DFT results

Ti2Ag3 (Cmcm, orthorhombic) by DFT-r2SCAN (remark: another spin order may be lower) -> net magnetic moment 2.29 μB per formula unit
Sc2GaAl (Fm-3m, cubic) by DFT-PBEsol -> total spin moment 0.00 μB/formula unit